First-principles data

tetragonal CuAlS2 in No. 115, Te dopant on a S site (TeS), 1 in 32
functional: SCAN+rVV10
remark: doubtful: it includes the strain energy of another functional's geometry
substitutional energy: 1.8 eV

orthorhombic CaIrSn in No. 62
functional: DFT-r2SCAN
imaginary part of the interband dielectric function at 0.5 eV: 67
imaginary part of the interband dielectric function at 0.75 eV: 45
imaginary part of the interband dielectric function at 1 eV: 25
imaginary part of the interband dielectric function at 1.25 eV: 17
imaginary part of the interband dielectric function at 1.5 eV: 18
imaginary part of the interband dielectric function at 2 eV: 17

orthorhombic ZnGa2Sn in No. 63
functional: DFT-r2SCAN
3d-projected local density of states at the Fermi level per eV per zinc atom: 0.010
4s-projected local density of states at the Fermi level per eV per gallium atom: 0.082
4p-projected local density of states at the Fermi level per eV per gallium atom: 0.27
5s-projected local density of states at the Fermi level per eV per tin atom: 0.079
5p-projected local density of states at the Fermi level per eV per tin atom: 0.31

film of L12 NbRh3(110) on cubic GaSb(110), lattice match 2
functional: r2SCAN+rVV10
shortest interatomic distance across the interface: 2.33 Å

tetragonal TaAgPtPd in No. 119, on the lattice of TaRhPtPd
functional: DFT-r2SCAN
D(E) averaged from about 0.2 eV below to about 0.2 eV above EF: 0.879 states/eV per atom
average vF: 2.447 10⁵ m/s
Drude plasma energy ħω_p averaged over directions: 3.918 eV
ħω_p,ab: 4.348 eV
intraband plasma frequency ωp (E ∥ c): 2.869 eV
direction-averaged ρλ: 10.48 10⁻¹⁶ Ω m²

Li5Co3O8 in C2/m
functional: DFT-HSE06
size of the largest magnetic moment inside any cobalt atomic sphere: 0.89 Bohr magnetons

trigonal Cd2MnBr6 in No. 162
functional: DFT-HSE06
calculated Eg (direct): 3.92 eV

Ca2BiScS5 in Cmc21, at 6 GPa
functional: DFT-PBEsol
remark: doubtful
me*: 0.71 m_0

rhombohedral Sc3Ti4N8 in No. 166
functional: DFT-r2SCAN
V/N: 11 Å³ per atom

Rb2CePd3S6 in Fmmm
functional: r2SCAN+rVV10
valence-band separation Ev1 − Ev2: 0.05 eV

tetragonal Ba2IrO4 in No. 139
functional: MACE-MPA-0 (machine-learned potential)
minimum optical phonon frequency ω_min at the Γ point (imaginary modes negative): 80.03 cm-1

orthorhombic RhGa2 in No. 62
functional: DFT-r2SCAN
Vzz at the Rh nucleus: -4.78 ×10²¹ V/m²
asymmetry parameter of the electric field gradient at Rh: 0.11

triclinic C19H24N4O2 in No. 1
functional: r2SCAN+rVV10
C44: 6.0 GPa
C55: 7.8 GPa
C66: 3.4 GPa
C14: -2.0 GPa
C15: -0.6 GPa
C16: 0.6 GPa

rhombohedral WNb3C3 in No. 160
functional: MACE-MPA-0 (machine-learned potential)
heat of formation: -0.4 eV per atom

hexagonal CaLaPd2P2 in No. 194
functional: DFT-r2SCAN
heat of formation: -1.3 eV per atom

tetragonal HfS in No. 109
functional: CHGNet 0.3.0 (machine-learned potential)
minimum optical phonon frequency ω_min at the Γ point (imaginary modes negative): 72.63 cm-1